{"compound": "CH7N7O4", "space_group": "Pc", "method": "r2SCAN+rVV10", "electric field gradient (EFG) V_zz at carbon nuclei [×10²¹ V/m²]": 2.54, "EFG asymmetry parameter η at the C site": 0.17}
{"compound": "CaZnOSe", "space_group": "Pnma", "method": "DFT-r2SCAN", "electric field gradient (EFG) V_zz at calcium nuclei [×10²¹ V/m²]": -3.83, "EFG asymmetry parameter η at the Ca site": 0.52, "abs(C_Q) for Ca [MHz]": 3.78, "highest zero-field quadrupole resonance frequency of the Ca nuclei [MHz]": 0.787, "electric field gradient (EFG) V_zz at zinc nuclei [×10²¹ V/m²]": -6.77, "EFG asymmetry parameter η at the Zn site": 0.44}
{"compound": "MgZr5Zn3", "space_group": "P63/mcm", "method": "DFT-r2SCAN", "electric field gradient (EFG) V_zz at magnesium nuclei [×10²¹ V/m²]": 0.01, "electric field gradient (EFG) V_zz at zinc nuclei [×10²¹ V/m²]": 1.51, "EFG asymmetry parameter η at the Zn site": 0.00, "abs(C_Q) for Zn [MHz]": 4.46, "highest zero-field quadrupole resonance frequency of the Zn nuclei [MHz]": 1.34}
{"compound": "Y3NiSi3", "space_group": "Imm2", "method": "DFT-r2SCAN", "electric field gradient (EFG) V_zz at nickel nuclei [×10²¹ V/m²]": 3.99, "abs(C_Q) for Ni [MHz]": 15.6, "highest zero-field quadrupole resonance frequency of the Ni nuclei [MHz]": 7.84}